Calculated properties

According to r2SCAN, monoclinic Y5LaP6 [#12] has an elastic stiffness C46 of 16.9 GPa.

According to r2SCAN, PdNi5Te6Se2 [R3m] (-1% biaxial strain in the (0001) plane) has a mean atomic volume of 21.0 Å³/atom.

According to r2SCAN+rVV10, V2MoCr [Fm-3m] has a mean density of states in a window of roughly ±0.2 eV centred on EF of 0.833 states/eV per atom and a Fermi-surface average of vF of 5.185 10⁵ m/s.

At the r2SCAN+rVV10 level, tetragonal TmTe2 [#129] shows a DOS at EF with SOC of 0.15 per eV per atom.

At the HSE06 level, trigonal NaKFrP [#164] shows a mean atomic volume of 39.9 Å³/atom.

According to HSE06+SOC, electrons in GaV3O9 [C2/c] has a maximum power factor divided by relaxation time at 300 K of 7.7 ×10¹⁰ W/(m K² s), a maximum power factor divided by relaxation time at 600 K of 10 ×10¹⁰ W/(m K² s) and a maximum power factor divided by relaxation time at 900 K of 11 ×10¹⁰ W/(m K² s).

According to SCAN+rVV10, orthorhombic In2GeCl2Br2 [#71] (remark: doubtful) has an electron band mass of 0.56 m0.

According to a dielectric-dependent hybrid+SOC, a β-Ga2O3/β-Ga1.75Al0.25O3 heterostructure on a (001) β-Ga2O3 substrate (remark: this method failed a lab check: barrier for holes) has a valence band step from β-Ga1.75Al0.25O3 to β-Ga2O3 of 0.014 eV.

At the HSE06 level, tetragonal Sn6Zn7K4Sb10 [#81] shows a theoretical direct band gap of 0.76 eV, a bandgap calculated with spin–orbit coupling (SOC) of 0.31 eV, a mass density of 5.07 g/cc and a decomposition energy (negative if stable) of 35 meV per atom.

According to HSE06, N_O in monoclinic Zn4O9As2 [#14] (site multiplicity 4, Wyckoff letter e, coordinates 0.28 0.18 0.15) has a (+/0) CTL above the VBM of 0.82 eV, a (+/0) CTL below the CBM of 2.98 eV, a (0/-) CTL above the VBM of 1.33 eV and a (0/-) CTL below the CBM of 2.47 eV.

According to r2SCAN+U, rhombohedral Mn2CrTi3P6O24 [#146] has a relative change in magnetic moment per unit volumetric strain, (dM/M)/(dV/V) of 0.10 and a bulk modulus B of 137 GPa.

At the HISS level, rhombohedral Bi4Ir4TeSe3 [#146] shows an electron band mass of 0.51 m0.

According to r2SCAN+rVV10 shifted to the HSE06 gap, monoclinic C7H11NO7 [#4] has an absorption threshold for vertical transitions at α = 1 μm⁻¹ of 4.86 eV, a theoretical excess of the optical onset over the energy gap of 0.04 eV, an absorption threshold for vertical transitions at α = 10 μm⁻¹ of 5.06 eV, a direct absorption coefficient at 589 nm of 0.00 per μm and an ideal solar conversion efficiency of a 0.5 micron thick PV cell without phonon-assisted absorption of 0.0 %.

At the r2SCAN with HSE06 band edges level, O vacancy in Er2Ge2O7 [P41212] (site 8b at 0.03 0.08 0.87, in the growth that favours it most) (remark: further charges may be stable) shows a defect formation enthalpy with the Fermi energy at midgap of 0.96 eV.

At the r2SCAN with HSE06 band edges level, interstitial O in BaBe2Si2O7 [Pmn21] shows a (2+/+) CTL above the VBM of 0.40 eV, a (2+/+) CTL below the CBM of 7.23 eV, a (+/0) CTL above the VBM of 1.22 eV, a (+/0) CTL below the CBM of 6.42 eV, a (0/-) CTL above the VBM of 3.48 eV and a (0/-) CTL below the CBM of 4.15 eV.

At the r2SCAN+U level, monoclinic MnZnSi2O6 [#15] shows a shear modulus G of 55 GPa and a modulus of elasticity of 140 GPa.

At the r2SCAN level, Sc2PdZn [Fm-3m] shows a volume-normalized absorption cross section of a small nanosphere in water (400–700 nm) of 25 μm²/μm³ and a volume-normalized absorption cross section of a small nanosphere in water (700–1350 nm) of 9.8 μm²/μm³.

At the r2SCAN level, orthorhombic Mo8V3Ta [#65] shows a formation enthalpy of -0.10 eV/atom.

At the rev-vdW-DF2 level, CaPtN [P4/mmm] shows a mean density of states in a window of roughly ±0.2 eV centred on EF of 0.351 states/eV per atom and a Fermi-surface average of vF of 7.275 10⁵ m/s.

According to r2SCAN, cubic GaGd3O [#221] has a phonon MFP at 50% of cumulative κL at 300 K from the Boltzmann transport equation with r2SCAN of 17.7 nm and a fractional four-phonon contribution to the inverse lifetime of heat-carrying phonons at 300 K from Boltzmann transport theory at the r2SCAN level of 11.7 %.

According to HSE06 with spin-orbit coupling where it matters, over all directions, AgInSnSe4 [I-4] has an electron band mass of 0.18 m0.

At the HSE06 level, the tetragonal Hg4MgTe5(001) surface [#119] (a half-occupied layer of Hg termination above Te, Hg, Te, Hg, Te and Hg, from the bulk band edges) shows a surface electron affinity χ of 4.70 eV.

At the r2SCAN level, orthorhombic IrNb5 [#65] shows a reflectivity (450 nm) of 63 %, a reflectivity (550 nm) of 65 %, a reflectivity (633 nm) of 65 % and a reflectivity (650 nm) of 65 %.

According to HSE06, the monoclinic PdAg2P2O7(110) surface [#15] (O (out of 3 O) termination above O, AgP, O, 2 O (out of 3 O) and P, from the bulk band edges) has a surface electron affinity χ of 5.20 eV.

According to r2SCAN shifted to the HSE06 gap, monoclinic ZrSrGe2O7 [#5] has a long-wavelength refractive index of 1.80, a high-frequency dielectric constant of 3.23, an optical constant n at 589 nm of 1.82, an optical birefringence (λ → ∞) of 0.040, a Δn(589 nm) of 0.042 and an Abbe number (νd) of 46.

According to r2SCAN, C on O's site next to interstitial Li in monoclinic HfO2 [P21/c] (remark: the host may rearrange around C_O–Li_i(+7); C_O–Li_i(+7) may not be converged; C_O–Li_i(+5) may not be converged) has a (7+/5+) CTL above the VBM of 1.04 eV.

According to r2SCAN, WGe2 [I4/mmm] has a dNN(Ge–Ge) of 2.65 angstrom and a shortest W–Ge distance of 2.70 angstrom.

At the r2SCAN level, tetragonal HgPtTi [#129] (with the lattice vectors of TiPtAu) shows a lowest optical phonon frequency at Γ (imaginary shown as negative) of 48.50 cm-1.

According to r2SCAN, rhombohedral MoTl6O12 [#148] has a ΔE_hull of 11 meV per atom, a crystal binding energy relative to isolated atoms of 3.79 eV/atom, a mass density of 9.73 g/cc and a spin-orbit-corrected formation energy per atom of -1.014 eV/atom.

According to r2SCAN, Nb2CoSi2 [Immm] has a volume magnetization μ0M of 0.067 T and an electron spin polarisation at εF of -22 %.

At the r2SCAN with HSE06 band edges level, a Pt5Ga3/Ge(100) Schottky contact (remark: this method failed its lab check) shows an n-type Schottky barrier height of 0.58 eV and a p-type Schottky barrier height of 0.07 eV.

At the HSE06 level, cubic Cu3Na3As2S6 [#217] shows a theoretical band gap of 2.04 eV.